Compound, Symmetry, Theory, Result
BaNiRhSb2, I-4m2, r2SCAN meta-GGA, n(Ba 5p) per atom summed over filled states 6.0; barycentre of the filled part of the Ba 5p band referenced to the Fermi energy -13.77 eV; n(Ni 3d) per atom summed over filled states 9.0; barycentre of the filled part of the Ni 3d band referenced to the Fermi energy -1.68 eV; n(Rh 4d) per atom summed over filled states 8.6; barycentre of the filled part of the Rh 4d band referenced to the Fermi energy -2.50 eV
Pb2Mn2CrO9, P-1, r2SCAN+U, n(Pb 6s) per atom summed over filled states 1.8; centre of gravity of the occupied Pb 6s states with respect to the top of the valence band -5.50 eV; n(Pb 6p) per atom summed over filled states 0.8; centre of gravity of the occupied Pb 6p states with respect to the top of the valence band -3.70 eV; n(Mn 3d) per atom summed over filled states 4.8; centre of gravity of the occupied Mn 3d states with respect to the top of the valence band -4.13 eV